r2SCAN predicts that Ca2N (dicalcium nitride) (Fd-3m) has an imaginary dielectric function ε2 (interband only) at 0.5 eV of 11, an imaginary dielectric function ε2 (interband only) at 0.75 eV of 18, an imaginary dielectric function ε2 (interband only) at 1 eV of 28, an imaginary dielectric function ε2 (interband only) at 1.25 eV of 4.7, an imaginary dielectric function ε2 (interband only) at 1.5 eV of 0.55 and an imaginary dielectric function ε2 (interband only) at 2 eV of 0.93.
r2SCAN gives HfAu4In intermetallic (C2/m) an imaginary dielectric function ε2 (interband only) at 3 eV of 15 and an imaginary dielectric function ε2 (interband only) at 5 eV of 7.6.
r2SCAN gives Sc2RhGa3 intermetallic (P6_3/mmc) an imaginary dielectric function ε2 (interband only) at 3 eV of 13 and an imaginary dielectric function ε2 (interband only) at 5 eV of 10.
r2SCAN predicts that MnCuAl2 (P4/mmm) has an imaginary dielectric function ε2 (interband only) at 3 eV of 12 and an imaginary dielectric function ε2 (interband only) at 5 eV of 11.
r2SCAN predicts that Pd5Au2Zn intermetallic (I4/mmm) has an imaginary dielectric function ε2 (interband only) at 3 eV of 11 and an imaginary dielectric function ε2 (interband only) at 5 eV of 5.2.
r2SCAN gives Ca2AgAl6 (C2/m) an imaginary dielectric function ε2 (interband only) at 0.5 eV of 63, an imaginary dielectric function ε2 (interband only) at 0.75 eV of 49, an imaginary dielectric function ε2 (interband only) at 1 eV of 41, an imaginary dielectric function ε2 (interband only) at 1.25 eV of 37, an imaginary dielectric function ε2 (interband only) at 1.5 eV of 33 and an imaginary dielectric function ε2 (interband only) at 2 eV of 27.
r2SCAN gives barium rhodium bismuth antimonide (Ba2Rh4BiSb3) (P-4m2) an imaginary dielectric function ε2 (interband only) at 0.5 eV of 49, an imaginary dielectric function ε2 (interband only) at 0.75 eV of 42, an imaginary dielectric function ε2 (interband only) at 1 eV of 27, an imaginary dielectric function ε2 (interband only) at 1.25 eV of 27, an imaginary dielectric function ε2 (interband only) at 1.5 eV of 13 and an imaginary dielectric function ε2 (interband only) at 2 eV of 11.
r2SCAN predicts that bismuth platinum sulfide (BiPtS) (P2_13) has an imaginary dielectric function ε2 (interband only) at 3 eV of 14 and an imaginary dielectric function ε2 (interband only) at 5 eV of 10.
r2SCAN predicts that PdAgZn4 intermetallic (F-43m) has an imaginary dielectric function ε2 (interband only) at 0.5 eV of 33, an imaginary dielectric function ε2 (interband only) at 0.75 eV of 43, an imaginary dielectric function ε2 (interband only) at 1 eV of 36, an imaginary dielectric function ε2 (interband only) at 1.25 eV of 21, an imaginary dielectric function ε2 (interband only) at 1.5 eV of 14 and an imaginary dielectric function ε2 (interband only) at 2 eV of 19.
r2SCAN gives Mn6Ni16Si7 (Fm-3m) an imaginary dielectric function ε2 (interband only) at 3 eV of 13 and an imaginary dielectric function ε2 (interband only) at 5 eV of 7.2.
r2SCAN gives W3Mo intermetallic (Cmmm) an imaginary dielectric function ε2 (interband only) at 3 eV of 23 and an imaginary dielectric function ε2 (interband only) at 5 eV of 23.
r2SCAN gives Sr2Ag4In5 intermetallic (Immm) an imaginary dielectric function ε2 (interband only) at 3 eV of 8.2 and an imaginary dielectric function ε2 (interband only) at 5 eV of 3.5.
r2SCAN predicts that Er2Ni2Pb intermetallic (Cmmm) has an imaginary dielectric function ε2 (interband only) at 3 eV of 15 and an imaginary dielectric function ε2 (interband only) at 5 eV of 7.0.
r2SCAN gives BaPtZn2Ge (I4mm) an imaginary dielectric function ε2 (interband only) at 3 eV of 10 and an imaginary dielectric function ε2 (interband only) at 5 eV of 4.7.
r²SCAN+rVV10 predicts that bismuth hafnium telluride (BiHfTe) (R-3m) has an imaginary dielectric function ε2 (interband only) at 3 eV of 7.7 and an imaginary dielectric function ε2 (interband only) at 5 eV of 8.7.
r2SCAN predicts that nickel titanium sulfide (NiTi3S6) (R-3) has an imaginary dielectric function ε2 (interband only) at 0.5 eV of 29, an imaginary dielectric function ε2 (interband only) at 0.75 eV of 16, an imaginary dielectric function ε2 (interband only) at 1 eV of 11, an imaginary dielectric function ε2 (interband only) at 1.25 eV of 12, an imaginary dielectric function ε2 (interband only) at 1.5 eV of 13 and an imaginary dielectric function ε2 (interband only) at 2 eV of 9.4.
r2SCAN predicts that ZrSnGe (Cmcm) has an imaginary dielectric function ε2 (interband only) at 3 eV of 22 and an imaginary dielectric function ε2 (interband only) at 5 eV of 13.
r2SCAN gives NbMo5 intermetallic (Cmmm) an imaginary dielectric function ε2 (interband only) at 0.5 eV of 40, an imaginary dielectric function ε2 (interband only) at 0.75 eV of 22, an imaginary dielectric function ε2 (interband only) at 1 eV of 26, an imaginary dielectric function ε2 (interband only) at 1.25 eV of 31, an imaginary dielectric function ε2 (interband only) at 1.5 eV of 34 and an imaginary dielectric function ε2 (interband only) at 2 eV of 29.
r²SCAN+rVV10 predicts that gold tin arsenide (AuSn3As) (C2/m) has an imaginary dielectric function ε2 (interband only) at 3 eV of 16 and an imaginary dielectric function ε2 (interband only) at 5 eV of 7.0.
r2SCAN gives FeNi2 intermetallic (Cmcm) an imaginary dielectric function ε2 (interband only) at 3 eV of 14 and an imaginary dielectric function ε2 (interband only) at 5 eV of 6.1.
r2SCAN predicts that YAu6In intermetallic (Pmm2) has an imaginary dielectric function ε2 (interband only) at 3 eV of 8.8 and an imaginary dielectric function ε2 (interband only) at 5 eV of 6.1.
r2SCAN predicts that SrMg11Ni intermetallic (C2/m) has an imaginary dielectric function ε2 (interband only) at 0.5 eV of 123, an imaginary dielectric function ε2 (interband only) at 0.75 eV of 63, an imaginary dielectric function ε2 (interband only) at 1 eV of 39, an imaginary dielectric function ε2 (interband only) at 1.25 eV of 34, an imaginary dielectric function ε2 (interband only) at 1.5 eV of 28 and an imaginary dielectric function ε2 (interband only) at 2 eV of 16.
r2SCAN gives Ti3TaW (C2/m) an imaginary dielectric function ε2 (interband only) at 0.5 eV of 111, an imaginary dielectric function ε2 (interband only) at 0.75 eV of 65, an imaginary dielectric function ε2 (interband only) at 1 eV of 43, an imaginary dielectric function ε2 (interband only) at 1.25 eV of 31, an imaginary dielectric function ε2 (interband only) at 1.5 eV of 25 and an imaginary dielectric function ε2 (interband only) at 2 eV of 19.
r²SCAN+U+rVV10 predicts that NiI2F2 (Cmmm) has an imaginary dielectric function ε2 (interband only) at 0.5 eV of 7.4, an imaginary dielectric function ε2 (interband only) at 0.75 eV of 5.6, an imaginary dielectric function ε2 (interband only) at 1 eV of 6.7, an imaginary dielectric function ε2 (interband only) at 1.25 eV of 5.5, an imaginary dielectric function ε2 (interband only) at 1.5 eV of 3.9 and an imaginary dielectric function ε2 (interband only) at 2 eV of 1.9.